Formula & Symmetry & Method & Result \\
\hline
sulvanite-type Cu₃NbTe₄ & - & r2SCAN+rVV10 & (Vxx − Vyy)/Vzz at the Te site 0.00 \\
orthorhombic Hf₂Pd₂Au & Cmcm & r2SCAN & (Vxx − Vyy)/Vzz at the Hf site 0.89; magnitude of e²qQ/h at the Hf site 475 MHz; highest Hf NQR frequency 93.1 MHz; palladium electric field gradient (Vzz) -4.24 ×10²¹ V/m²; (Vxx − Vyy)/Vzz at the Pd site 0.11 \\
tetragonal ZrVGe & P4/nmm & r2SCAN & (Vxx − Vyy)/Vzz at the Ge site 0.00; magnitude of e²qQ/h at the Ge site 3.31 MHz; highest Ge NQR frequency 0.551 MHz \\
tetragonal AgCuHgGeS₄ & I4̄ & r2SCAN & (Vxx − Vyy)/Vzz at the Ge site 0.00; sulfur electric field gradient (Vzz) 11.8 ×10²¹ V/m²; (Vxx − Vyy)/Vzz at the S site 0.60 \\
tetragonal Pt₂RhIn & I4̄m2 & r2SCAN & (Vxx − Vyy)/Vzz at the Rh site 0.00; indium electric field gradient (Vzz) -2.11 ×10²¹ V/m²; (Vxx − Vyy)/Vzz at the In site 0.00; magnitude of e²qQ/h at the In site 39.4 MHz; highest In NQR frequency 6.57 MHz \\
Ba2FeOsO6 & R-3m & r2SCAN+U & (Vxx − Vyy)/Vzz at the Fe site 0.00 \\